DFT results

According to Meep, on r2SCAN, Ba3MoN3 (P6_3/m, hexagonal) has a WGP extinction ratio at 193 nm of 22.7 dB and a pass-axis transmittance of the wire grid at 193 nm of 28 %. According to Meep, on r2SCAN with the gap of G₀W₀@r2SCAN, Sr2AlNbO6 (Fm-3m, cubic) (gap: G0W0, wavelength: 193, period: 100, width: 30, height: 150) has a WGP extinction ratio at 193 nm of 37.2 dB and a pass-axis transmittance of the wire grid at 193 nm of 13 %. At the Meep, on r2SCAN level, Ca2InN (Cmcm) shows a WGP extinction ratio at 193 nm of 7.9 dB and a pass-axis transmittance of the wire grid at 193 nm of 21 %.